Calculated properties

| Compound | Space group | System | Method | Result |
|---|---|---|---|---|
| Sn1 Ti1 W2 | Ama2 | - | vdW-DF3-opt1 | near-Fermi-level density of states (DOS, window half-width ≈ 0.2 eV) 0.445 states/eV per atom |
| Co1 Mg6 Ni1 O8 | P4/mmm | - | r2SCAN+U | V/N 9 Å³/atom |
| HfNI | R-3m | holes | HSE06 + spin-orbit coupling | thermopower at 900 K for a doping level of 1e+18 cm⁻³ 583 uV/K; thermopower at 900 K for a doping level of 1e+19 cm⁻³ 387 uV/K; thermopower at 900 K for a doping level of 1e+20 cm⁻³ 200 uV/K; thermopower at 900 K for a doping level of 1e+21 cm⁻³ 60 uV/K |
| Ba1 O6 Ru1 Te1 | P312 | - | DFT-r2SCAN | principal EFG component V_zz at the Ba site -10.2 ×10²¹ V/m²; EFG asymmetry parameter η at the Ba site 0.00; magnitude of e²qQ/h at the Ba site 58.3 MHz; maximum barium nuclear quadrupole resonance (NQR) frequency 29.1 MHz; principal EFG component V_zz at the Ru site -18.5 ×10²¹ V/m²; EFG asymmetry parameter η at the Ru site 0.00 |